{"compound": "Sr2RhGa", "space_group": "R3m", "method": "r²SCAN+rVV10", "states at the Fermi level [per eV per atom]": 0.67}
{"compound": "IrAsO4", "space_group": "I41md", "method": "r²SCAN", "states at the Fermi level [per eV per atom]": 0.28}
{"compound": "YRhPtZn", "space_group": "F-43m", "method": "r²SCAN", "states at the Fermi level [per eV per atom]": 0.54}
{"compound": "LuTiGe", "space_group": "P4/nmm", "method": "r²SCAN", "states at the Fermi level [per eV per atom]": 0.40}
{"compound": "TiOs3Be8", "space_group": "P3m1", "method": "r²SCAN", "states at the Fermi level [per eV per atom]": 0.36}
{"compound": "YMg4Ir", "space_group": "Pmma", "method": "r²SCAN", "states at the Fermi level [per eV per atom]": 0.53}
{"compound": "Tl2Mn2SnS6", "space_group": "C2/m", "method": "r²SCAN", "states at the Fermi level [per eV per atom]": 0.35}
{"compound": "BaSrGaAl", "space_group": "Amm2", "method": "r²SCAN", "states at the Fermi level [per eV per atom]": 0.98}
{"compound": "LiBaCuAs2", "space_group": "I-4m2", "method": "r²SCAN", "states at the Fermi level [per eV per atom]": 0.11}
{"compound": "CaNi4Ag", "space_group": "F-43m", "method": "r²SCAN", "states at the Fermi level [per eV per atom]": 0.73}
{"compound": "LaSnBi3", "space_group": "Pbcm", "method": "r²SCAN+rVV10", "states at the Fermi level [per eV per atom]": 0.38}
{"compound": "Ce6AmO12", "space_group": "R-3", "method": "r²SCAN+U", "states at the Fermi level [per eV per atom]": 1.16}
{"compound": "FeNi2Pt", "space_group": "I-4m2", "method": "r²SCAN", "states at the Fermi level [per eV per atom]": 0.97}
{"compound": "La3Al", "space_group": "Pmmn", "method": "r²SCAN", "states at the Fermi level [per eV per atom]": 1.06}
{"compound": "ZrI2Br", "space_group": "Cmcm", "method": "r²SCAN+rVV10", "states at the Fermi level [per eV per atom]": 0.14}
{"compound": "Y2ScIn", "space_group": "P21/m", "method": "r²SCAN", "states at the Fermi level [per eV per atom]": 0.65}